Calculated properties

Calculations on VPd5 (Cmmm) with HSE (remark: doubtful: it includes the strain energy of another functional's geometry) yield a heat of formation of -0.4 eV per atom.
With r²SCAN, we obtain for Ba2RhPdZn6 (Fm-3m) a bare conduction-electron plasma energy Ep of 3.54 eV, a ħω of the lowest plasmon of 1.20 eV, a transparency window width above the plasmon energy of 0.00 eV, an absorptance averaged over the solar spectrum in the opaque limit of 56 %, a visible light transmittance of a 10 nm film of 35 % and an avg. Im ε_inter for λ from 800 to 2500 nm of 12.